* ordered PbS0.25Se0.5Te0.25 (F222): mBJ median energy of the optical transitions 2.927 eV
* MgS2SeSn2 (I4/mmm), constrained to the MgPb2S2Se lattice: MGGAC median energy of the optical transitions 3.598 eV
* AcLi2NaP2 (P-3m1), [0001] axis strained uniaxially by -1.6%: DFT-PBEsol median energy of the optical transitions 3.529 eV, energy relative to the unstrained cell 1.490 meV/atom, uniaxial stress, positive in tension -1.460 GPa